Calculated properties

Compound, Space group, Method, Result
SbN2Se2, C2/m, r²SCAN+rVV10, interband imaginary permittivity ε″ at 0.5 eV 0.00; interband imaginary permittivity ε″ at 0.75 eV 0.00; interband imaginary permittivity ε″ at 1 eV 0.01; interband imaginary permittivity ε″ at 1.25 eV 0.68; interband imaginary permittivity ε″ at 1.5 eV 0.92; interband imaginary permittivity ε″ at 2 eV 3.2
Sc2FePtC, P4/mmm, r²SCAN, interband imaginary permittivity ε″ at 3 eV 11; interband imaginary permittivity ε″ at 5 eV 8.1
CuBa4Sb3O12, Im-3m, r²SCAN, interband imaginary permittivity ε″ at 0.5 eV 4.6; interband imaginary permittivity ε″ at 0.75 eV 2.4; interband imaginary permittivity ε″ at 1 eV 2.0; interband imaginary permittivity ε″ at 1.25 eV 1.9; interband imaginary permittivity ε″ at 1.5 eV 2.3; interband imaginary permittivity ε″ at 2 eV 1.1
intermetallic Hf3Mn2Pt, P4/mmm, r²SCAN, interband imaginary permittivity ε″ at 0.5 eV 25; interband imaginary permittivity ε″ at 0.75 eV 29; interband imaginary permittivity ε″ at 1 eV 32; interband imaginary permittivity ε″ at 1.25 eV 38; interband imaginary permittivity ε″ at 1.5 eV 31; interband imaginary permittivity ε″ at 2 eV 23
intermetallic Ba4Au3, R-3m, r²SCAN, interband imaginary permittivity ε″ at 0.5 eV 67; interband imaginary permittivity ε″ at 0.75 eV 39; interband imaginary permittivity ε″ at 1 eV 24; interband imaginary permittivity ε″ at 1.25 eV 15; interband imaginary permittivity ε″ at 1.5 eV 9.9; interband imaginary permittivity ε″ at 2 eV 4.6
intermetallic CaNi3Sn2, P63/mmc, r²SCAN, interband imaginary permittivity ε″ at 0.5 eV 35; interband imaginary permittivity ε″ at 0.75 eV 20; interband imaginary permittivity ε″ at 1 eV 20; interband imaginary permittivity ε″ at 1.25 eV 17; interband imaginary permittivity ε″ at 1.5 eV 15; interband imaginary permittivity ε″ at 2 eV 10
PtSr4AsO, I4mm, r²SCAN+rVV10, interband imaginary permittivity ε″ at 3 eV 11; interband imaginary permittivity ε″ at 5 eV 5.2
intermetallic Sc2Au6In, C2/m, r²SCAN, interband imaginary permittivity ε″ at 3 eV 13; interband imaginary permittivity ε″ at 5 eV 9.8
intermetallic Zr2PdGa3, P63/mmc, r²SCAN, interband imaginary permittivity ε″ at 3 eV 13; interband imaginary permittivity ε″ at 5 eV 13
calcium platinum arsenide CaPt5As, R-3, r²SCAN, interband imaginary permittivity ε″ at 3 eV 15; interband imaginary permittivity ε″ at 5 eV 6.9
intermetallic YAg5Al7, Imm2, r²SCAN, interband imaginary permittivity ε″ at 0.5 eV 69; interband imaginary permittivity ε″ at 0.75 eV 47; interband imaginary permittivity ε″ at 1 eV 32; interband imaginary permittivity ε″ at 1.25 eV 31; interband imaginary permittivity ε″ at 1.5 eV 30; interband imaginary permittivity ε″ at 2 eV 31
intermetallic Sr2Mg6IrPt, Fm-3m, r²SCAN, interband imaginary permittivity ε″ at 3 eV 10; interband imaginary permittivity ε″ at 5 eV 3.4
HfCr2Al5, I4/mmm, r²SCAN, interband imaginary permittivity ε″ at 0.5 eV 37; interband imaginary permittivity ε″ at 0.75 eV 28; interband imaginary permittivity ε″ at 1 eV 36; interband imaginary permittivity ε″ at 1.25 eV 36; interband imaginary permittivity ε″ at 1.5 eV 29; interband imaginary permittivity ε″ at 2 eV 24
zirconium titanium sulfide ZrTi2S, Pnma, r²SCAN, interband imaginary permittivity ε″ at 0.5 eV 75; interband imaginary permittivity ε″ at 0.75 eV 55; interband imaginary permittivity ε″ at 1 eV 35; interband imaginary permittivity ε″ at 1.25 eV 32; interband imaginary permittivity ε″ at 1.5 eV 27; interband imaginary permittivity ε″ at 2 eV 25
strontium cobalt ruthenium silicide Sr2CoRu3Si4, P-4m2, r²SCAN, interband imaginary permittivity ε″ at 3 eV 9.9; interband imaginary permittivity ε″ at 5 eV 8.1
La8As3TeSe4, R-3m, r²SCAN+rVV10, interband imaginary permittivity ε″ at 3 eV 4.5; interband imaginary permittivity ε″ at 5 eV 8.1
TiHfCAs, P-6m2, r²SCAN, interband imaginary permittivity ε″ at 0.5 eV 30; interband imaginary permittivity ε″ at 0.75 eV 16; interband imaginary permittivity ε″ at 1 eV 12; interband imaginary permittivity ε″ at 1.25 eV 13; interband imaginary permittivity ε″ at 1.5 eV 15; interband imaginary permittivity ε″ at 2 eV 14
yttrium indium germanide Y5In2Ge2, Cmce, r²SCAN, interband imaginary permittivity ε″ at 3 eV 11; interband imaginary permittivity ε″ at 5 eV 7.7
RhCu2Au, P4/mmm, r²SCAN, interband imaginary permittivity ε″ at 0.5 eV 129; interband imaginary permittivity ε″ at 0.75 eV 66; interband imaginary permittivity ε″ at 1 eV 59; interband imaginary permittivity ε″ at 1.25 eV 33; interband imaginary permittivity ε″ at 1.5 eV 23; interband imaginary permittivity ε″ at 2 eV 19
W4BeB3, Pmm2, r²SCAN, interband imaginary permittivity ε″ at 3 eV 14; interband imaginary permittivity ε″ at 5 eV 13
intermetallic MgGa9Al2, P4/mmm, r²SCAN, interband imaginary permittivity ε″ at 3 eV 4.9; interband imaginary permittivity ε″ at 5 eV 1.1
Zr6BP2, P-62m, r²SCAN, interband imaginary permittivity ε″ at 0.5 eV 37; interband imaginary permittivity ε″ at 0.75 eV 31; interband imaginary permittivity ε″ at 1 eV 29; interband imaginary permittivity ε″ at 1.25 eV 33; interband imaginary permittivity ε″ at 1.5 eV 33; interband imaginary permittivity ε″ at 2 eV 27
intermetallic Ba2Ag3Au, Fmmm, r²SCAN, interband imaginary permittivity ε″ at 0.5 eV 25; interband imaginary permittivity ε″ at 0.75 eV 25; interband imaginary permittivity ε″ at 1 eV 14; interband imaginary permittivity ε″ at 1.25 eV 15; interband imaginary permittivity ε″ at 1.5 eV 20; interband imaginary permittivity ε″ at 2 eV 11
intermetallic MgNbRh2, Fm-3m, r²SCAN, interband imaginary permittivity ε″ at 3 eV 21; interband imaginary permittivity ε″ at 5 eV 8.6
titanium palladium phosphide Ti5Pd4P4, I4/m, r²SCAN, interband imaginary permittivity ε″ at 0.5 eV 67; interband imaginary permittivity ε″ at 0.75 eV 48; interband imaginary permittivity ε″ at 1 eV 29; interband imaginary permittivity ε″ at 1.25 eV 28; interband imaginary permittivity ε″ at 1.5 eV 28; interband imaginary permittivity ε″ at 2 eV 19
intermetallic CaY3Rh8, R3m, r²SCAN, interband imaginary permittivity ε″ at 0.5 eV 56; interband imaginary permittivity ε″ at 0.75 eV 65; interband imaginary permittivity ε″ at 1 eV 58; interband imaginary permittivity ε″ at 1.25 eV 52; interband imaginary permittivity ε″ at 1.5 eV 53; interband imaginary permittivity ε″ at 2 eV 20
copper chromium sulfide Cu3CrS4, P-43m, r²SCAN, interband imaginary permittivity ε″ at 0.5 eV 0.28; interband imaginary permittivity ε″ at 0.75 eV 3.5; interband imaginary permittivity ε″ at 1 eV 4.4; interband imaginary permittivity ε″ at 1.25 eV 1.5; interband imaginary permittivity ε″ at 1.5 eV 1.4; interband imaginary permittivity ε″ at 2 eV 4.3
Mg3Pd2Sn, Cmmm, r²SCAN, interband imaginary permittivity ε″ at 0.5 eV 29; interband imaginary permittivity ε″ at 0.75 eV 38; interband imaginary permittivity ε″ at 1 eV 42; interband imaginary permittivity ε″ at 1.25 eV 24; interband imaginary permittivity ε″ at 1.5 eV 26; interband imaginary permittivity ε″ at 2 eV 22
molybdenum manganese antimonide MoMnSb, F-43m, r²SCAN, interband imaginary permittivity ε″ at 3 eV 17; interband imaginary permittivity ε″ at 5 eV 11
intermetallic Ti8PdCu3, P4/mmm, r²SCAN, interband imaginary permittivity ε″ at 0.5 eV 66; interband imaginary permittivity ε″ at 0.75 eV 50; interband imaginary permittivity ε″ at 1 eV 34; interband imaginary permittivity ε″ at 1.25 eV 33; interband imaginary permittivity ε″ at 1.5 eV 32; interband imaginary permittivity ε″ at 2 eV 31
Y3Mg3PdCuAl, P-6, r²SCAN, interband imaginary permittivity ε″ at 3 eV 7.6; interband imaginary permittivity ε″ at 5 eV 6.9
intermetallic Mg2AgAu, P4/mmm, r²SCAN, interband imaginary permittivity ε″ at 3 eV 3.0; interband imaginary permittivity ε″ at 5 eV 3.6